Calculations on AgRhBa2 [No. 38] with r²SCAN yield an average volume per atom of 31.7 Å³/atom.
With r²SCAN, we obtain for AgNa4TeO6 [No. 15] an average volume per atom of 12.4 Å³/atom.
With r²SCAN, we obtain for chalcopyrite AlCuSe2 [No. 122] (+1.5% uniaxial strain along [110]) a softest optical mode frequency at q = 0 (negative if unstable) of 63.66 cm-1.
Calculations on the point defect S_Zn in Zn4Se3S [No. 215] with DD-RSH-CAM yield a zero-phonon line energy E_ZPL for capture of a hole by the defect with charge -1 of 2.08 eV, a relaxation energy E_rel (hole capture, initial charge -1) of 1.40 eV, an emission maximum assuming radiative hole capture by a center of charge -1 of 0.68 eV and an emission FWHM at 300 K for hole capture in charge state -1 of 0.64 eV.
Calculations on AuKPSeS2 [No. 12] with r²SCAN+rVV10 yield an electron DOS effective mass of 0.70 m_0, a CB effective density of states at 300 K of 1.5e+19 cm⁻³, a splitting between the lowest and second-lowest conduction bands of 0.66 eV, a hole effective mass m_h* of 0.89 m_0, a density-of-states mass m_d* for holes of 1.3 m_0 and a valence-band effective DOS at 300 K of 3.6e+19 cm⁻³.
Calculations on ScV2Pt9 [P4/mmm] with r²SCAN yield a magnetization of 0.16 T and a spin polarization at the Fermi level of 52 %.
With PET-OMat-S (machine-learned potential), we obtain for Nb2Ta3TiN6 [No. 155] a ΔH_f of -1.21 eV per atom.
With r²SCAN + SOC, we obtain for Pt5TlAs [P4/mmm] (remark: The undoped crystal's own electrons and holes change the coefficient by 10 μV/K or more up to 10²⁰ per cm³ at 300 K, up to 10²¹ at 600 K and up to 10²¹ at 900 K, and the second set's often at heavier doping and lower temperature too. Those values, of which some even have their sign reversed, hang on the overlap, and on giving electrons and holes the same relaxation time. r2SCAN can close a real gap. HSE06 gives these bands no gap) an intrinsic conductivity normalised by the relaxation time τ at 300 K of 160 ×10¹⁸ per Ω m s, an intrinsic conductivity normalised by the relaxation time τ at 600 K of 160 ×10¹⁸ per Ω m s and an intrinsic conductivity normalised by the relaxation time τ at 900 K of 170 ×10¹⁸ per Ω m s.
Calculations on Ba8Te4Se3S [No. 166] (at 600 K) with r²SCAN+rVV10 yield an intragranular κ_lat along the a axis (grain size 100 nm) of 1.4 W/m·K, a lattice contribution to the thermal conductivity along b within one grain of size 100 nm of 1.4 W/m·K and a single-grain lattice thermal conductivity κ_l (c axis, 100 nm grain) of 1.6 W/m·K.
With r²SCAN+rVV10, we obtain for C13H15ClO [No. 2] an electron mass 19° off the [111] direction of 3.2 m_0, an electron mass 7° off the [01−1] direction of 5.3 m_0 and an effective electron mass at 20° to the a direction of 42 m_0.
With r²SCAN, we obtain for Ba2AgB2O6 [No. 12] a b-axis hole effective mass of 0.28 m_0 and a hole eff. mass (2° from c) of 14 m_0.
Calculations on Ir4CoY2P3 [No. 115] with r²SCAN yield an avg. Bader vol. (Y) of 13.9 Å³, an avg. Bader vol. (Co) of 11.2 Å³, an avg. Bader vol. (Ir) of 19.4 Å³ and an avg. Bader vol. (P) of 14.3 Å³.